DFT results

According to MS-B86bl, MnCu5 (Cmmm) has a total magnetic moment of 4.20 μB per formula unit.